Calculated properties

With r2SCAN+DMFT at 600 K, we obtain for AlMo(BO3)2 (R-3) (double counting: following, bands: r2scan, kelvin: 600) a relative DMFT spectral weight of the magnetic ions at the poorer gap edge (taken as 0 for no gap or a gap set by a wide band) of 86 %.